| Compound | Symmetry | System | Functional | Result | measured |
|---|---|---|---|---|---|
| NaV3O6(SO4)2 | R32 | - | DFT (r2SCAN) | electron density-of-states effective mass 6.2 m0; Nc at 300 K 3.9e+20 per cm³; CB1–CB2 separation 0.07 eV; effective hole mass 4.2 m0; hole DOS mass mdh 13 m0; 300 K effective density of valence-band states NV 1.2e+21 per cm³ | - |
| BaSrPdAg₃Ga₄ | I2₁2₁2₁, #24 | +1.5% uniaxial strain along [001] | hybrid DFT (HSE06) | density of states N(E) averaged over approximately EF ± 0.4 eV 0.441 states/eV per atom; E(ε) − E(0) 0.379 meV atom⁻¹; uniaxial stress (tension positive) 0.297 GPa | - |
| FeIr₅Al₆ | Cmmm, #65 | - | DFT (r2SCAN) | interband contribution to ε2 at 3 eV 12; interband contribution to ε2 at 5 eV 7.8 | - |
| Zn2SiO4 | R-3 | - | DFT (r2SCAN) | sum of the elastic compliance constants s11 and s12 at 0 K 4.46 1/TPa; S13 at 0 K -1.70 1/TPa; S33 at 0 K 5.28 1/TPa | - |
| chalcopyrite BeSiN₂ | I-42d, #122 | missing N atom (v(N)), in the growth that favours it most | r²SCAN with HSE06 band edges | formation energy (charge +3, Fermi level at VBM) -2.75 eV; formation energy (charge +2, Fermi level at VBM) -1.90 eV; formation energy (charge +1, Fermi level at VBM) -1.02 eV; formation energy (charge 0, Fermi level at VBM) 3.62 eV; formation energy (charge -1, Fermi level at VBM) 8.72 eV | - |
| InF₃ | R-3c, #167 | -1% biaxial strain in the (0001) plane | PBE0@PBE | computed smallest direct gap 7.231 eV | unstrained InF3 (R-3c): band gap = 8.2 eV |
| Pd₅Hf | Cmmm, #65 | - | DFT (r2SCAN) | density of states N(E) averaged over approximately EF ± 0.2 eV 0.358 states/eV per atom | - |
| AuSn₂ | R-3m, #166 | +1.5% shear strain between [11-20] and [0001] | hybrid DFT (HSE06) | lowest ω_opt(Γ) (< 0 if imaginary) 100.2 cm^-1 | - |
| Ta2Mo4B3C | Amm2 | - | PET-MAD-S 1.6 (machine-learned potential) | elastic Debye temperature θD 520.1 K | - |
| Hf₀.₇₅Sc₀.₂₅Al₃ | Pm-3m, #221 | randomly mixed alloy | DFT (r2SCAN) | energy of mixing -5.7 meV atom⁻¹; Ω (regular solution model) -0.121 eV per shared site; density ρ 5.58 g/cm³; (V − V_Vegard)/V_Vegard 0.0 % | - |
| BaSb₂F₁₂ | P-1, #2 | (1-11) surface, terminated by F over F and F | r²SCAN+rVV10 | filled surface-state position with respect to the VB maximum 0.17 eV; isotropic surface stress f (tensile positive) 0.1 N/m | - |
| Ca₂Ni₆SiC | R-3m, #166 | - | DFT (r2SCAN) | shear modulus μ 55 GPa; modulus of elasticity 146 GPa | - |